First-principles data

With r2SCAN, we obtain for Cd1 Np1 O6 Rh1 in P-31c, No. 163 an energy above hull of 77 meV/atom, a cohesive energy of 5.00 eV/atom, a density of 7.74 g/cm³ and a formation energy with spin-orbit coupling of -1.926 eV/atom.
Calculations on Cu1 O9 Se3 in Cc, No. 9 with r2SCAN+U yield an energy above hull of 65 meV/atom and a density of 3.66 g/cm³.
With r2SCAN, we obtain for Dy1 Na4 Pu3 S8 in R-3m, No. 166 (remark: 4f levels left out) an energy above hull of 0.0 meV/atom, a density of 5.49 g/cm³ and a net moment without 4f moments of 15.00 μB per formula unit.
With r2SCAN+rVV10, we obtain for Ag1 Ba1 Sc1 Te3 in P2_1/m, No. 11 an energy above hull of 0.0 meV/atom, a cohesive energy of 4.22 eV/atom, a density of 6.01 g/cm³ and a formation energy with spin-orbit coupling of -1.358 eV/atom.
Calculations on C18H20N6O6 in P-1, No. 2 with r2SCAN+rVV10 yield an energy above hull of 340 meV/atom, a cohesive energy of 4.78 eV/atom and a density of 1.54 g/cm³.
With r2SCAN+rVV10, we obtain for Rb2LiRhBr6 in P-3m1 an energy above hull of 6 meV/atom, a cohesive energy of 3.20 eV/atom and a density of 4.39 g/cm³.
Calculations on Br1 F2 Ge1 K1 in P2_1/m, No. 11 with r2SCAN+rVV10 yield an energy above hull of 69 meV/atom, a cohesive energy of 3.80 eV/atom and a density of 3.28 g/cm³.
Calculations on Li14 O14 Pb3 Rb2 in Immm, No. 71 with r2SCAN yield an energy above hull of 0.0 meV/atom, a cohesive energy of 3.94 eV/atom, a density of 4.98 g/cm³ and a formation energy with spin-orbit coupling of -1.742 eV/atom.
Calculations on H8 Na6 V1 in Fm-3m, No. 225 with r2SCAN yield an energy above hull of 0.0 meV/atom, a cohesive energy of 2.28 eV/atom and a density of 1.62 g/cm³.
With r2SCAN+U, we obtain for Co1 Mg2 O4 in Fd-3m, No. 227 an energy above hull of 138 meV/atom and a density of 3.96 g/cm³.
Calculations on Eu1 Li1 O4 Si1 in P2_1/c, No. 14 with r2SCAN yield an energy above hull of 5 meV/atom, a cohesive energy of 5.83 eV/atom and a density of 4.81 g/cm³.
With r2SCAN+rVV10, we obtain for Br1 Cs2 I5 Pa1 in I4mm, No. 107 an energy above hull of 3 meV/atom, a cohesive energy of 3.49 eV/atom, a density of 4.95 g/cm³ and a formation energy with spin-orbit coupling of -1.574 eV/atom.
With r2SCAN+rVV10, we obtain for I1 Se1 U1 in Pmmn, No. 59 an energy above hull of 91 meV/atom, a cohesive energy of 4.77 eV/atom and a density of 6.48 g/cm³.
With r2SCAN+rVV10, we obtain for Cl4 Na1 Sc1 in Pbcn, No. 60 an energy above hull of 1 meV/atom, a cohesive energy of 4.16 eV/atom and a density of 2.35 g/cm³.
With r2SCAN+rVV10, we obtain for Cl6 Np1 Sc1 in C2/m, No. 12 an energy above hull of 87 meV/atom, a cohesive energy of 4.56 eV/atom, a density of 3.74 g/cm³ and a formation energy with spin-orbit coupling of -2.404 eV/atom.
Calculations on Ba2 In3 Pa1 Te6 in C2/m, No. 12 with r2SCAN+rVV10 yield an energy above hull of 88 meV/atom, a cohesive energy of 3.90 eV/atom, a density of 5.86 g/cm³ and a formation energy with spin-orbit coupling of -1.043 eV/atom.
Calculations on Ag1 Cr1 Se4 Zr1 in Imma, No. 74 with r2SCAN yield an energy above hull of 14 meV/atom, a cohesive energy of 4.16 eV/atom and a density of 5.66 g/cm³.
With r2SCAN, we obtain for Cd6 O8 Sn1 in Fm-3m, No. 225 an energy above hull of 15 meV/atom, a cohesive energy of 3.54 eV/atom, a density of 7.44 g/cm³ and a formation energy with spin-orbit coupling of -1.373 eV/atom.
Calculations on Ca1 F8 In2 in C2/m, No. 12 with r2SCAN yield an energy above hull of 33 meV/atom, a cohesive energy of 4.43 eV/atom and a density of 4.39 g/cm³.
With r2SCAN, we obtain for As1 H1 O5 Sr1 Zn1 in P2_12_12_1, No. 19 an energy above hull of 0.0 meV/atom, a cohesive energy of 4.50 eV/atom and a density of 4.79 g/cm³.
Calculations on Cl3 I1 In4 in Cmmm, No. 65 with r2SCAN+rVV10 yield an energy above hull of 102 meV/atom, a cohesive energy of 2.78 eV/atom, a density of 4.27 g/cm³ and a formation energy with spin-orbit coupling of -0.776 eV/atom.
Calculations on Ce1 F1 N1 in R-3m, No. 166 with r2SCAN yield an energy above hull of 17 meV/atom, a cohesive energy of 6.04 eV/atom and a density of 6.64 g/cm³.
Calculations on La2 S1 Se2 in Ibam, No. 72 with r2SCAN+rVV10 yield an energy above hull of 102 meV/atom, a cohesive energy of 5.71 eV/atom and a density of 5.35 g/cm³.
Calculations on K3NdAc2Te6 in C2/m with r2SCAN+rVV10 (remark: 4f levels left out) yield an energy above hull of 5 meV/atom, a density of 5.19 g/cm³ and a formation energy with spin-orbit coupling of -1.706 eV/atom.